* Li2MnUTe4 [P2/m]: r2SCAN+rVV10 calculated band gap 0.00 eV